Computed values

According to r2SCAN+DMFT at 600 K with a fixed double counting, Fe7CuAl14 (P4/mmm, tetragonal) (double counting: fixed, bands: r2scan, kelvin: 600) has a magnetic ions' share of the states at the poorer edge of the gap by DMFT, taken as 0 if there is no gap or a wide band sets it of 0.00 % and an electronic heat capacity coefficient by DMFT of 4 mJ/(mol K²).
At the r2SCAN+DMFT at 600 K with a fixed double counting level, L10 NiPt (P4/mmm, tetragonal) (double counting: fixed, bands: r2scan, kelvin: 600) shows a magnetic ions' share of the states at the poorer edge of the gap by DMFT, taken as 0 if there is no gap or a wide band sets it of 0.00 % and an electronic heat capacity coefficient by DMFT of 9.0 mJ/(mol K²). As measured, Pt0.5Ni0.5 (alloy, disordered fcc, Fm-3m) has a Sommerfeld coefficient of 12.81 mJ/(mol K²) (polycrystal, disordered, low-temperature specific heat).
According to PBEsol+DMFT at 600 K with a fixed double counting, ScCoAl (Amm2, orthorhombic) has a magnetic ions' share of the states at the poorer edge of the gap by DMFT, taken as 0 if there is no gap or a wide band sets it of 0.00 % and an electronic heat capacity coefficient by DMFT of 11.55 mJ/(mol K²).
At the r2SCAN+DMFT at 600 K with a fixed double counting level, V2ZnC (P63/mmc, hexagonal) shows a magnetic ions' share of the states at the poorer edge of the gap by DMFT, taken as 0 if there is no gap or a wide band sets it of 0.00 % and an electronic heat capacity coefficient by DMFT of 4.48 mJ/(mol K²).
According to r2SCAN+DMFT at 600 K with a fixed double counting, Ti4SiC2 (Cmcm, orthorhombic) has a magnetic ions' share of the states at the poorer edge of the gap by DMFT, taken as 0 if there is no gap or a wide band sets it of 0.00 % and an electronic heat capacity coefficient by DMFT of 7.28 mJ/(mol K²).
At the r2SCAN+DMFT at 600 K with a fixed double counting level, Co2Pt3 (P-3m1, trigonal) (double counting: fixed, bands: r2scan, kelvin: 600) shows a magnetic ions' share of the states at the poorer edge of the gap by DMFT, taken as 0 if there is no gap or a wide band sets it of 0.00 % and an electronic heat capacity coefficient by DMFT of 91.0 mJ/(mol K²).
At the PBEsol+DMFT at 600 K with a fixed double counting level, ZrTi3Mn8 (P3m1, trigonal) (double counting: fixed, bands: pbesol, kelvin: 600) shows a magnetic ions' share of the states at the poorer edge of the gap by DMFT, taken as 0 if there is no gap or a wide band sets it of 0.00 % and an electronic heat capacity coefficient by DMFT of 56 mJ/(mol K²).
At the PBEsol+DMFT at 600 K with a fixed double counting level, YVNi (P4/nmm) (double counting: fixed, bands: pbesol, kelvin: 600) shows a magnetic ions' share of the states at the poorer edge of the gap by DMFT, taken as 0 if there is no gap or a wide band sets it of 0.00 % and an electronic heat capacity coefficient by DMFT of 14.7 mJ/(mol K²).
According to r2SCAN+DMFT at 600 K with a fixed double counting, ZrFe2Co2Al8 (P4/nmm, tetragonal) (double counting: fixed, bands: r2scan, kelvin: 600) has a magnetic ions' share of the states at the poorer edge of the gap by DMFT, taken as 0 if there is no gap or a wide band sets it of 0.00 % and an electronic heat capacity coefficient by DMFT of 86 mJ/(mol K²).
At the PBEsol+DMFT at 600 K with a fixed double counting level, VRh2 (Immm, orthorhombic) (double counting: fixed, bands: pbesol, kelvin: 600) shows a magnetic ions' share of the states at the poorer edge of the gap by DMFT, taken as 0 if there is no gap or a wide band sets it of 0.00 % and an electronic heat capacity coefficient by DMFT of 10.2 mJ/(mol K²).
According to PBEsol+DMFT at 600 K with a fixed double counting, MgTi2CN2 (P-3m1, trigonal) has a magnetic ions' share of the states at the poorer edge of the gap by DMFT, taken as 0 if there is no gap or a wide band sets it of 0.00 % and an electronic heat capacity coefficient by DMFT of 1.2 mJ/(mol K²).
According to PBEsol+DMFT at 600 K with a fixed double counting, 2H-niobium diselenide (NbSe2) has a magnetic ions' share of the states at the poorer edge of the gap by DMFT, taken as 0 if there is no gap or a wide band sets it of 0.00 % and an electronic heat capacity coefficient by DMFT of 8.52 mJ/(mol K²). In the lab, it shows a Sommerfeld coefficient of 18.51 mJ/(mol K²) (2H).
According to r2SCAN+DMFT at 600 K with a fixed double counting, Sr2NiCu (P63/mmc) has a magnetic ions' share of the states at the poorer edge of the gap by DMFT, taken as 0 if there is no gap or a wide band sets it of 0.00 % and an electronic heat capacity coefficient by DMFT of 8.12 mJ/(mol K²).
According to r2SCAN+DMFT at 600 K with a fixed double counting, Tm3ScV4Ge4 (P4mm) (double counting: fixed, bands: r2scan, kelvin: 600) (remark: 4f levels left out) has a magnetic ions' share of the states at the poorer edge of the gap by DMFT, taken as 0 if there is no gap or a wide band sets it of 0.00 % and an electronic heat capacity coefficient by DMFT of 55 mJ/(mol K²).
At the PBEsol+DMFT at 600 K with a fixed double counting level, TiNb3C4 (Cmmm, orthorhombic) shows a magnetic ions' share of the states at the poorer edge of the gap by DMFT, taken as 0 if there is no gap or a wide band sets it of 0.00 % and an electronic heat capacity coefficient by DMFT of 8 mJ/(mol K²).
At the r2SCAN+DMFT at 600 K with a fixed double counting level, TiCrMnC (P4/mmm, tetragonal) (double counting: fixed, bands: r2scan, kelvin: 600) shows a magnetic ions' share of the states at the poorer edge of the gap by DMFT, taken as 0 if there is no gap or a wide band sets it of 0.00 % and an electronic heat capacity coefficient by DMFT of 11.6 mJ/(mol K²).